Calculations on RhCu3H (Imma) with r²SCAN yield a bulk modulus of 178 GPa.
Calculations on InNb6Te3Se5 (P-6) with r²SCAN yield a bulk modulus of 80 GPa.